Calculated properties

According to HSE06, tetragonal magnesium germanium phosphide (MgGeP2) (P-4m2, no. 115) has a unit cell volume of 87.46 Å³ and a number of formula units Z of 1.
According to r2SCAN+rVV10, triclinic C18H14OS2 (P-1, no. 2) has a unit cell volume (70 atoms) of 701.4 Å³ and a volume per atom of 10.02 Å³.
At the r2SCAN level, Cu2GaBS4 (Ama2) shows a unit cell volume of 523.1 Å³ and a number of formula units Z of 4.
At the PBEsol level, trigonal tungsten semicarbide (W2C) (P-31m, no. 162) shows a unit cell volume of 111.0 Å³ and a number of formula units Z of 3.